Simulation summary

## Fe5Pt2 [C2/m]
DFT-LDA results
magnetic moment per formula unit: 13.87 μB

## orthorhombic PdK2BrF3 [Pmc2_1, #26]
r2SCAN+rVV10 results
total magnetic moment: 0.00 μB per formula unit

## tetragonal Al2InFe [I4/mmm, #139]
PBEsol+SOC results
net magnetic moment: 0.41 μB/formula unit

## orthorhombic AlRaF5 [P2_12_12_1, #19]
r2SCAN meta-GGA results
total magnetic moment: 0.00 μB/formula unit

## triclinic AsTeS2 [P1, #1]
vdW-DF-cx results
magnetic moment: 0.00 μB per formula unit

## tetragonal RhLaNaH6 [P4_2/mmc, #131]
r2SCAN+rVV10 results
M_tot: 0.00 μB per formula unit

## Co2Al2Te5 [P63/mmc]
r2SCAN+rVV10 results
remark: the magnetic order is undecided
total spin moment per formula unit: 2.44 μB

## MnTaMoIr [P42/mmc]
DFT (PBEsol) results
remark: another spin order may be lower
M_tot: 3.09 μB per formula unit

## triclinic Mo3Li2S4 [P1, #1]
r2SCAN meta-GGA results
net magnetic moment: 0.00 μB per formula unit

## Ho3Zr2Sn3 [P63/mcm]
r2SCAN meta-GGA results
remark: 4f moments left out
total spin moment: 0.00 μB/formula unit

## tetragonal Cu2VSc [P4/mmm, #123]
DFT (PBE) results
remark: another spin order may be lower
magnetic moment: 1.57 μB per formula unit

## tetragonal SnCrO4 [I-4m2, #119]
r2SCAN meta-GGA results
magnetic moment: 2.00 μB/formula unit

## orthorhombic ZnPtCoO4 [Imma, #74]
BEEF-vdW results
remark: another spin order may be lower
M_tot: 2.95 μB per formula unit

## orthorhombic MoV2Ti [Immm, #71]
r2SCAN+rVV10 results
total spin moment: 0.00 μB per formula unit

## Li3CaNbO5 [P1]
HSE06 hybrid DFT results
magnetic moment: 0.00 μB/formula unit

## orthorhombic GaFe14Mo [Cmmm, #65]
r2SCAN meta-GGA results
magnetic moment: 34.92 μB per formula unit

## monoclinic Cr2B2P [C2/m, #12]
r2SCAN meta-GGA results
total magnetic moment: 0.00 μB/formula unit

## ScSnP2 [R-3m]
r2SCAN meta-GGA results
net moment per formula unit: 0.00 μB

## Pb7Ni8AlI8O48 [P1]
HSE06 hybrid DFT results
remark: the magnetic order is undecided
magnetic moment: 7.00 μB per formula unit

## VSTe [P-3m1]
DFT-LDA results
net moment per formula unit: 0.00 μB

## VPtSSe3 [Pm]
rVV10 results
remark: another spin order may be lower
net moment: 0.97 μB/formula unit

## monoclinic AlOSCl5 [P2_1/m, #11]
r2SCAN+D4 results
net magnetic moment per f.u.: 0.00 Bohr magnetons

## monoclinic Pt3CrS8 [C2/m, #12]
r2SCAN+rVV10 results
remark: another spin order may be lower
net magnetic moment: 2.6 μB per formula unit

## CsHf2Sb2O [P4/mmm]
r2SCAN meta-GGA results
remark: the magnetic order is undecided
magnetic moment: 0.21 μB per formula unit